| Compound | Symmetry | Functional | Remark | Net magnetic moment [μB per formula unit] |
|---|---|---|---|---|
| LiMnAuGa | F-43m | r²SCAN | - | 4.09 |
| IrCoNiAl3 | P3m1 | SCAN | another spin order may be lower | 1.54 |
| CrPt | P4/mmm | TM | other calculations of this phase find no net moment | 0.97 |
| Na4Al3Ge3O12I | P-43n | r²SCAN | - | 0.00 |
| NbSi | Cmcm | PBEsol | - | 0.00 |
| Ce4N2SCl | P2/m | r²SCAN | - | 0.17 |
| CoGeF4 | C2/c | PBEsol | another spin order may be lower | 3.0 |
| NaSrCuC4 | R3m | r²SCAN | - | 0.00 |
| Cs6Hg2Cl | P2_1/c | r²SCAN | - | 0.00 |
| LiTi4N5 | I4/m | PBEsol | - | 0.00 |
| LiBaP | P63/mmc | r2SCAN+rVV10 | - | 0.00 |
| Na3LaH2O2 | Pmma | r²SCAN | - | 0.00 |
| MnFe2Si | Fm-3m | PBEsol | other calculations of this phase find no net moment | 3.00 |
| MoO3 | R3c | r2SCAN+U | - | 0.00 |
| ScInF6 | P312 | r2SCAN+rVV10 | - | 0.00 |
| EuZnSbF | P4/nmm | HSE06 | other calculations of this phase find no net moment | 7.0 |